K<sub>2</sub>PtO<sub>3</sub> in No. 193 / DFT-HSE06 / computed least direct gap 3.77 eV / computed band gap with spin-orbit coupling 3.52 eV / computed least direct gap with spin-orbit coupling 3.56 eV
MgRe<sub>2</sub>N<sub>4</sub> in No. 60 / DFT-HSE06 / computed least direct gap 1.56 eV / computed band gap with spin-orbit coupling 0.89 eV
red bronze KMo<sub>3</sub>O<sub>9</sub> in No. 12 / DFT-HSE06 / computed least direct gap 1.12 eV
YGaPo2 in R-3m / r2SCAN+rVV10 / computed least direct gap 0.89 eV / computed band gap with spin-orbit coupling 0.00 eV
K<sub>4</sub>CrO<sub>4</sub>(NO<sub>3</sub>)<sub>2</sub> in No. 14 / DFT-HSE06 / computed least direct gap 4.74 eV / computed band gap with spin-orbit coupling 4.73 eV
Cu<sub>3</sub>TaTe<sub>3</sub>Se in No. 160 / DFT-HSE06 / computed least direct gap 2.43 eV
BaCo2Sn2O7 in C2/m / DFT-HSE06 / computed least direct gap 2.23 eV / computed band gap with spin-orbit coupling 2.21 eV
CaZn<sub>2</sub>(AsO<sub>4</sub>)<sub>2</sub>·4H<sub>2</sub>O in No. 7 / DFT-HSE06 / computed least direct gap 5.36 eV / computed band gap with spin-orbit coupling 5.32 eV